BaSrMnSe₃ in Pnma, at 300 kelvin by r2SCAN+rVV10 -> lattice thermal conductivity along the a axis within a single 100 nm grain 0.87 W/m-K, lattice thermal conductivity along the b axis within a single 100 nm grain 1.9 W/m-K, κL along c in a single 100 nm grain 0.86 W/m-K
K2NiF4-type SrLaCoO₄ in I4mm, at 300 kelvin by r2SCAN+U -> lattice thermal conductivity along the a axis within a single 100 nm grain 5.2 W/m-K, lattice thermal conductivity along the b axis within a single 100 nm grain 5.2 W/m-K, κL along c in a single 100 nm grain 4.0 W/m-K
HgAl₂Te₄ in I4̄, at 300 kelvin by r2SCAN+rVV10 -> lattice thermal conductivity along the a axis within a single 100 nm grain 1.1 W/m-K, lattice thermal conductivity along the b axis within a single 100 nm grain 1.1 W/m-K, κL along c in a single 100 nm grain 0.97 W/m-K
Li₃CuO₃ in P4₂/mnm, at 300 kelvin by r2SCAN -> lattice thermal conductivity along the a axis within a single 100 nm grain 4.1 W/m-K, lattice thermal conductivity along the b axis within a single 100 nm grain 4.1 W/m-K, κL along c in a single 100 nm grain 3.8 W/m-K
BaNiNpO₆ in C2, at 600 kelvin by r2SCAN+U -> lattice thermal conductivity along the a axis within a single 100 nm grain 1.5 W/m-K, lattice thermal conductivity along the b axis within a single 100 nm grain 1.6 W/m-K, κL along c in a single 100 nm grain 1.1 W/m-K
YHf₂F₁₁ in Ibam, at 300 kelvin by r2SCAN -> lattice thermal conductivity along the a axis within a single 100 nm grain 1.6 W/m-K, lattice thermal conductivity along the b axis within a single 100 nm grain 1.4 W/m-K, κL along c in a single 100 nm grain 0.87 W/m-K
RbHB₂P₂O₉ in P2₁/c, at 300 kelvin by r2SCAN -> lattice thermal conductivity along the b axis within a single 100 nm grain 1.1 W/m-K
CuMnSbS₄ in Imma, at 300 kelvin by r2SCAN (remark: metallic, and in good metals electrons carry most of the heat; the lattice part leaves out scattering by electrons, so may be too high) -> lattice thermal conductivity along the a axis within a single 100 nm grain 2.1 W/m-K, lattice thermal conductivity along the b axis within a single 100 nm grain 2.5 W/m-K, κL along c in a single 100 nm grain 2.0 W/m-K
BeO in P6₃/m, at 600 kelvin by r2SCAN -> lattice thermal conductivity along the a axis within a single 100 nm grain 12 W/m-K, lattice thermal conductivity along the b axis within a single 100 nm grain 12 W/m-K, κL along c in a single 100 nm grain 35 W/m-K
BaVO3Cl in Pnma, at 300 K by r2SCAN -> lattice thermal conductivity along the a axis within a single 100 nm grain 1.2 W/m-K, lattice thermal conductivity along the b axis within a single 100 nm grain 4.1 W/m-K, κL along c in a single 100 nm grain 0.93 W/m-K
AgCuFeF6 in C2/c, at 300 K by r2SCAN+U -> lattice thermal conductivity along the a axis within a single 100 nm grain 1.2 W/m-K, lattice thermal conductivity along the b axis within a single 100 nm grain 1.3 W/m-K, κL along c in a single 100 nm grain 0.72 W/m-K
LaOS in Cmce, at 300 K by r2SCAN -> lattice thermal conductivity along the a axis within a single 100 nm grain 2.0 W/m-K, lattice thermal conductivity along the b axis within a single 100 nm grain 5.0 W/m-K, κL along c in a single 100 nm grain 4.8 W/m-K
Zn₂SnSiN₄ in Pmn2₁, at 300 kelvin by r2SCAN -> lattice thermal conductivity along the a axis within a single 100 nm grain 12 W/m-K, lattice thermal conductivity along the b axis within a single 100 nm grain 8.6 W/m-K, κL along c in a single 100 nm grain 12 W/m-K
CuMg₂AlSe₄ in I4̄2m, at 300 kelvin by r2SCAN -> lattice thermal conductivity along the a axis within a single 100 nm grain 2.9 W/m-K, lattice thermal conductivity along the b axis within a single 100 nm grain 2.9 W/m-K, κL along c in a single 100 nm grain 2.7 W/m-K
La₂ScGaO₆ in P2₁/c, at 300 kelvin by r2SCAN -> lattice thermal conductivity along the a axis within a single 100 nm grain 3.2 W/m-K, lattice thermal conductivity along the b axis within a single 100 nm grain 2.7 W/m-K, κL along c in a single 100 nm grain 3.1 W/m-K
MgBr₂ in P3̄m1, at 300 kelvin by r2SCAN+rVV10 -> lattice thermal conductivity along the a axis within a single 100 nm grain 4.9 W/m-K, lattice thermal conductivity along the b axis within a single 100 nm grain 4.9 W/m-K, κL along c in a single 100 nm grain 0.63 W/m-K